Calculated properties

Sr2GeO4 in I4/mmm by rSCAN -> conventional cell volume (Z = 2) 182.2 Å³
Al13Pd2 in I4/m by DFT-r2SCAN -> unit cell volume 499.5 Å³, number of formula units Z 2, volume per atom 16.65 Å³
InZn2PN4 in Pmn21 by DFT-r2SCAN -> conventional cell volume (16 atoms) 184.2 Å³
Co2Fe3Mn in Cmmm by DFT-PBEsol -> conventional cell volume 131.8 Å³, number of formula units Z 2, volume per atom 10.99 Å³
RhRuCa2Si2 in P-4m2 by DFT-r2SCAN -> unit cell volume 118.5 Å³, number of atoms in the cell 6
Mg2CdSSe2 in Imm2 by DFT-r2SCAN -> unit cell volume (12 atoms) 310.1 Å³
PtC4O2N2H10Cl2 in P-1 by r2SCAN+rVV10 -> conventional cell volume (21 atoms) 211.5 Å³
HfGeSi2O8 in I-4 by DFT-PBEsol -> cell volume 222.8 Å³, number of formula units Z 2, volume per atom 9.284 Å³
Hf2NbO6 in P63/mmc by DFT-r2SCAN -> volume of the conventional unit cell 235.3 Å³, number of atoms in the cell 18, volume per atom 13.07 Å³
BaMg2Sn2 in P4/nmm by DFT-r2SCAN -> unit cell volume (10 atoms) 292.5 Å³
cubic CdS in F-43m by Stillinger-Weber (force field) -> volume of the unit cell 198.7 Å³, number of formula units Z 4
Ta2O5 in Cmmm by r2SCAN+rVV10 -> cell volume (28 atoms) 465.6 Å³, volume per atom 16.63 Å³
CuNdLi2OSeS in P4/nmm by r2SCAN+rVV10 -> unit cell volume 231.3 Å³, number of atoms in the cell 14, volume per atom 16.52 Å³
Bi4Au4O4Se3S in Imm2 by DFT-PBEsol -> volume of the unit cell (Z = 2) 602.7 Å³
Cu3N in Pm-3m by DFT-r2SCAN -> volume of the unit cell (Z = 1) 54.35 Å³, volume per atom 13.59 Å³
orthorhombic-II HfO2 by PET-MAD-S 1.6 (machine-learned potential) -> cell volume (Z = 4) 119.0 Å³, volume per atom 9.915 Å³
AuAgF5 in P-1 by DFT-r2SCAN -> unit-cell volume (Z = 1) 107.2 Å³, volume per atom 15.31 Å³
ferroelectric NaNO2 by DFT-r2SCAN -> unit-cell volume 103.0 Å³, number of formula units Z 2
Be2Ta2Si in Cmcm by r2SCAN+rVV10 -> volume of the unit cell 254.2 Å³, number of formula units Z 4
K4Cu4SeS3 in Imm2 by DFT-HSE06 -> volume of the conventional unit cell 544.2 Å³, number of formula units Z 2, volume per atom 22.67 Å³
KLaPdO3 in C2/m by r2SCAN+rVV10 -> conventional cell volume (24 atoms) 377.3 Å³
SnCs2P2Se6 in P21/c by r2SCAN+D4 -> unit-cell volume (Z = 4) 1478 Å³
SnNi2Sc2 in P4/mbm by DFT-r2SCAN -> cell volume V 168.2 Å³, number of atoms in the cell 10
CdHg2Te3 in Imm2 by r2SCAN+rVV10 -> volume of the unit cell 416.3 Å³, number of atoms in the cell 12